Calculated properties

tetragonal ZrTaMn₂ in P4/mmm by r²SCAN -> field gradient Vzz (Zr) -2.45 ×10²¹ V/m², field gradient's asymmetry (Zr) 0.00, quadrupole coupling size (Zr) 10.4 MHz, highest NQR line (Zr) 3.13 MHz, field gradient Vzz (Ta) 2.91 ×10²¹ V/m², field gradient's asymmetry (Ta) 0.00
monoclinic FrRbVS₃ in C2/m by r2SCAN+rVV10 -> field gradient Vzz (V) 5.59 ×10²¹ V/m², field gradient's asymmetry (V) 0.62, quadrupole coupling size (V) 7.03 MHz, highest NQR line (V) 1.45 MHz
La2CoPd3Ge4 in P4mm by r²SCAN -> field gradient Vzz (Co) -1.35 ×10²¹ V/m², field gradient's asymmetry (Co) 0.00, quadrupole coupling size (Co) 13.7 MHz, highest NQR line (Co) 2.93 MHz
rhombohedral Cs₂Pb(OH)₆ in R-3 by r²SCAN -> field gradient Vzz (Cs) -4.36 ×10²¹ V/m², field gradient's asymmetry (Cs) 0.00, quadrupole coupling size (Cs) 0.361 MHz, highest NQR line (Cs) 0.077 MHz, field gradient Vzz (Pb) -7.77 ×10²¹ V/m², field gradient's asymmetry (Pb) 0.00
Sc2SbS in Pnma by r²SCAN -> field gradient Vzz (Sb) 1.36 ×10²¹ V/m², field gradient's asymmetry (Sb) 0.73, quadrupole coupling size (Sb) 17.8 MHz, highest NQR line (Sb) 4.92 MHz, field gradient Vzz (S) 1.06 ×10²¹ V/m², field gradient's asymmetry (S) 0.88
monoclinic CaSb₂F₈ in C2/m by r2SCAN+rVV10 -> field gradient Vzz (Ca) 1.88 ×10²¹ V/m², field gradient's asymmetry (Ca) 0.64, quadrupole coupling size (Ca) 1.86 MHz, highest NQR line (Ca) 0.381 MHz, field gradient Vzz (Sb) -32.5 ×10²¹ V/m², field gradient's asymmetry (Sb) 0.25
hexagonal vanadium arsenide in P-6m2 by r²SCAN -> field gradient Vzz (V) -0.40 ×10²¹ V/m², field gradient's asymmetry (V) 0.00, quadrupole coupling size (V) 0.507 MHz, highest NQR line (V) 0.109 MHz, field gradient Vzz (As) -3.45 ×10²¹ V/m², field gradient's asymmetry (As) 0.00
tetragonal Ti₄WRh₃ in P4/mmm by r²SCAN -> field gradient Vzz (W) 28.2 ×10²¹ V/m², field gradient's asymmetry (W) 0.00